MnNi2Pt9 (space group P-3m1)
functional: r2SCAN meta-GGA
density of states N(E) averaged over approximately E_F ± 0.4 eV: 0.926 states/eV per atom
near-E_F spin polarization: -21.60 %
maximum site-projected spin moment: 4.147 μB

La2Rh4AgSb3 (space group P-4m2)
functional: optB88-vdW
density of states N(E) averaged over approximately E_F ± 0.4 eV: 0.627 states/eV per atom

L12 NbRu3 (space group Pm-3m), ruthenium-site gold (Au_Ru), 1 out of 24
functional: SG4
density of states N(E) averaged over approximately E_F ± 0.4 eV: 1.044 states/eV per atom

La2RhAs2 (space group P63/mmc)
functional: DFT (PBEsol)
density of states N(E) averaged over approximately E_F ± 0.4 eV: 0.649 states/eV per atom

HfPt3Se5Te3 (space group P3m1)
functional: vdW-DF-cx
density of states N(E) averaged over approximately E_F ± 0.4 eV: 0.310 states/eV per atom

Nb5V3C3N5 (space group P3m1), carbon-site oxygen (O_C) (next to 6 V), x_O = 16.7%
functional: r2SCAN meta-GGA
density of states N(E) averaged over approximately E_F ± 0.4 eV: 0.445 states/eV per atom

Cu2HgGeTeS2Se (space group Cm)
functional: DFT-LDA
density of states N(E) averaged over approximately E_F ± 0.4 eV: 0.149 states/eV per atom

Ba2Sr3InGa5 (space group P-6m2), gallium-site zinc (Zn_Ga) (3-fold site), 1 out of 20
functional: DFT-LDA
density of states N(E) averaged over approximately E_F ± 0.4 eV: 0.560 states/eV per atom

La2Pt4GaAl3 (space group P-4m2), neutral aluminum monovacancy (V_Al) (5-fold site), cell size N_atoms = 40
functional: r2SCAN meta-GGA
density of states N(E) averaged over approximately E_F ± 0.4 eV: 0.621 states/eV per atom

Sn3SiGe4 (space group Pmm2), Sb substituting for Sn (next to 2 Ge and 2 Sn), 1 in 12
functional: HSE06 hybrid DFT
density of states N(E) averaged over approximately E_F ± 0.4 eV: 0.167 states/eV per atom

Ti2Ni3 (space group Cmcm), nickel-site platinum (Pt_Ni) (next to 7 Ni and 5 Ti), x_Pt = 16.7%
functional: HSE03
density of states N(E) averaged over approximately E_F ± 0.4 eV: 0.510 states/eV per atom

6R-tantalum diselenide (space group R3m)
functional: optB86b-vdW
density of states N(E) averaged over approximately E_F ± 0.4 eV: 0.558 states/eV per atom